When Cu₂Ti₂B₃ (Cmcm, orthorhombic) is calculated with r2SCAN, quasi-harmonic to first order, the average linear CTE at 300 K (r2SCAN) is 8.1 ×10⁻⁶ K⁻¹, the average linear thermal expansion coefficient from 300 to 1000 K calculated with r2SCAN is 9.7 ×10⁻⁶ K⁻¹, the r2SCAN Grüneisen parameter γ at 300 K is 1.61 and the r2SCAN thermal pressure coefficient at 300 K is 4.83 MPa/K.
When magnesium sulfide (F-43m, cubic) is calculated with r2SCAN, quasi-harmonic to first order, the average linear CTE at 300 K (r2SCAN) is 5.5 ×10⁻⁶ K⁻¹, the average linear thermal expansion coefficient from 300 to 1000 K calculated with r2SCAN is 6.7 ×10⁻⁶ K⁻¹, the r2SCAN Grüneisen parameter γ at 300 K is 0.61 and the r2SCAN thermal pressure coefficient at 300 K is 0.98 MPa/K. As measured, MgS (cubic, Fm-3m) has a linear thermal expansion coefficient of 14.6 10⁻⁶/K.